At the r²SCAN level, TiMo3N4 [Pm-3m] shows a share of sunlight that a flat surface absorbs of 26 %, a transmittance of daylight through a film 10 nm thick of 24 %, a plasmonic quality −ε1/ε2 at 633 nm of 1.13, a reflectance at 633 nm of 77 %, a mean ε2 of the transitions between bands from 800 to 2500 nm of 53.5 and a mean absorption of a small sphere in water from 700 to 1350 nm of 2.49 μm² per μm³.
According to r²SCAN, Hf₂K₂O₅ [Pnna, #52] (at 300 kelvin) has a lattice thermal conductivity (a) of 1.9 W/(m K), a lattice thermal conductivity (b) of 1.9 W/(m K) and a lattice thermal conductivity (c) of 1.6 W/(m K).
At the r²SCAN level, PtMgBiO₆ [P4₂nm, #102] shows a theoretical band gap with spin-orbit coupling of 0.00 eV.
According to r²SCAN, Sc6CuSn2 [P-62m] has a nearest neighbours (Sc–Cu) of 2.68 Å and a nearest neighbours (Sc–Sn) of 3.04 Å.
At the r2SCAN+U level, MgMnSe₂O₈ [I4̄m2, #119] shows an elastic constant (C11) of 136 GPa, an elastic constant (C12) of 37.8 GPa, an elastic constant (C13) of 79.6 GPa, an elastic constant (C33) of 239 GPa, an elastic constant (C44) of 40.4 GPa and an elastic constant (C66) of 20.7 GPa.
At the GGA-PBEsol level, Ni₂ZrSi₂ [I4/mmm, #139] shows a density of states within about 0.2 eV of the Fermi level of 0.583 states/eV per atom, a shear modulus (Hill average) of 88.16 GPa, a Young's modulus (Hill average) of 228.3 GPa, an elastic constant C11 of 278.0 GPa, an elastic constant C12 of 112.5 GPa and an elastic constant C13 of 150.2 GPa.
According to r²SCAN, the (101) β-Zn₂BaP₂ surface (terminated by a half-occupied layer of Ba, with Zn beneath) has a surface energy of 0.68 J/m².
According to r²SCAN, Cu₂As [P4/nmm, #129] has an elastic constant (C11) of 163 GPa, an elastic constant (C12) of 82.2 GPa, an elastic constant (C13) of 97.7 GPa, an elastic constant (C33) of 212 GPa, an elastic constant (C44) of 24.8 GPa and an elastic constant (C66) of 28.2 GPa.